When Cs₃Sm(PO₄)₂ [P-3m1, no. 164] is calculated with r2SCAN, the nearest neighbours (P–O) is 1.52 Å, the nearest neighbours (Sm–O) is 2.32 Å and the nearest neighbours (Cs–O) is 2.93 Å.

We ran r2SCAN on Tl₂PdF₈ [C2/m, no. 12] and found that its nearest neighbours (Pd–F) is 2.09 Å and its nearest neighbours (Tl–F) is 2.10 Å.

When CsAgHgS₂ [Cmme, no. 67] is calculated with r2SCAN+rVV10, the nearest neighbours (Ag–S) is 2.36 Å, the nearest neighbours (Hg–S) is 2.62 Å and the nearest neighbours (Cs–S) is 3.54 Å.

When K₃Pu₃VS₈ [R-3m, no. 166] is calculated with r2SCAN+rVV10, the nearest neighbours (V–S) is 2.52 Å, the nearest neighbours (Pu–S) is 2.75 Å and the nearest neighbours (K–S) is 3.13 Å.